Calculated properties

Calculations on a-Ge₂₁Se₂₉Te₅₀ with r²SCAN+rVV10 (remark: a learned potential made the glass; its conductivities tend to be high) yield a Cahill–Pohl κ_min at 300 K of 0.23 W m⁻¹ K⁻¹, a Cahill-Pohl minimum thermal conductivity at high temperature of 0.23 W m⁻¹ K⁻¹, a longitudinal sound velocity of 2.13 km/s and a transverse speed of sound of 1.13 km/s.

With r²SCAN+rVV10, we obtain for amorphous Si94Ca6 oxynitride with 80% N (remark: a learned potential made the glass) a Cahill–Pohl κ_min at 300 K of 1.5 W m⁻¹ K⁻¹, a Cahill-Pohl minimum thermal conductivity at high temperature of 2.2 W m⁻¹ K⁻¹, a longitudinal sound velocity of 9.29 km/s and a transverse speed of sound of 5.39 km/s.

Calculations on a-Ge₁₂Sb₄₈Te₄₀ with r²SCAN+rVV10 (remark: a learned potential made the glass; its conductivities tend to be high) yield a Cahill–Pohl κ_min at 300 K of 0.26 W m⁻¹ K⁻¹, a Cahill-Pohl minimum thermal conductivity at high temperature of 0.27 W m⁻¹ K⁻¹, a longitudinal sound velocity of 2.36 km/s and a transverse speed of sound of 1.30 km/s.

With r²SCAN+rVV10, we obtain for a-Ga₅Ge₂₅Se₇₀ (remark: a learned potential made the glass; its conductivities tend to be high) a Cahill–Pohl κ_min at 300 K of 0.26 W m⁻¹ K⁻¹, a Cahill-Pohl minimum thermal conductivity at high temperature of 0.26 W m⁻¹ K⁻¹, a longitudinal sound velocity of 2.19 km/s and a transverse speed of sound of 1.18 km/s.

Calculations on a-In₀.₇₄Sn₀.₂₆O₁.₆₃ with r²SCAN+rVV10 (remark: a learned potential made the glass) yield a Cahill–Pohl κ_min at 300 K of 0.88 W m⁻¹ K⁻¹, a Cahill-Pohl minimum thermal conductivity at high temperature of 0.98 W m⁻¹ K⁻¹, a longitudinal sound velocity of 4.91 km/s and a transverse speed of sound of 2.44 km/s.

With r²SCAN+rVV10, we obtain for a-Ge₂₇Si₄₂Te₃₁ (remark: a learned potential made the glass; its conductivities tend to be high) a Cahill–Pohl κ_min at 300 K of 0.48 W m⁻¹ K⁻¹, a Cahill-Pohl minimum thermal conductivity at high temperature of 0.50 W m⁻¹ K⁻¹, a longitudinal sound velocity of 3.73 km/s and a transverse speed of sound of 2.16 km/s.

Calculations on a-Ti₀.₆₁Hf₀.₃₁Pb₀.₀₈O₁.₉₂ with r²SCAN+rVV10 (remark: a learned potential made the glass) yield a Cahill–Pohl κ_min at 300 K of 0.99 W m⁻¹ K⁻¹, a Cahill-Pohl minimum thermal conductivity at high temperature of 1.1 W m⁻¹ K⁻¹, a longitudinal sound velocity of 5.18 km/s and a transverse speed of sound of 2.70 km/s.

With r²SCAN+rVV10, we obtain for a-Zn₀.₆Ga₀.₁₅Sn₀.₁₄In₀.₁₁O₁.₂₇ (remark: a learned potential made the glass) a Cahill–Pohl κ_min at 300 K of 1.0 W m⁻¹ K⁻¹, a Cahill-Pohl minimum thermal conductivity at high temperature of 1.1 W m⁻¹ K⁻¹, a longitudinal sound velocity of 5.38 km/s and a transverse speed of sound of 2.71 km/s.

With r²SCAN+rVV10, we obtain for a-Al₀.₅₅Ti₀.₃Y₀.₁₅O₁.₆₅ (remark: a learned potential made the glass) a Cahill–Pohl κ_min at 300 K of 1.3 W m⁻¹ K⁻¹, a Cahill-Pohl minimum thermal conductivity at high temperature of 1.6 W m⁻¹ K⁻¹, a longitudinal sound velocity of 6.94 km/s and a transverse speed of sound of 3.73 km/s.

Calculations on a-Ge₃₄Se₅₀Te₁₆ with r²SCAN+rVV10 (remark: a learned potential made the glass; its conductivities tend to be high) yield a Cahill–Pohl κ_min at 300 K of 0.27 W m⁻¹ K⁻¹, a Cahill-Pohl minimum thermal conductivity at high temperature of 0.27 W m⁻¹ K⁻¹, a longitudinal sound velocity of 2.30 km/s and a transverse speed of sound of 1.27 km/s.

Calculations on a-As₂₃In₇S₇₀ with r²SCAN+rVV10 (remark: a learned potential made the glass; its conductivities tend to be high) yield a Cahill–Pohl κ_min at 300 K of 0.33 W m⁻¹ K⁻¹, a Cahill-Pohl minimum thermal conductivity at high temperature of 0.34 W m⁻¹ K⁻¹, a longitudinal sound velocity of 2.57 km/s and a transverse speed of sound of 1.40 km/s.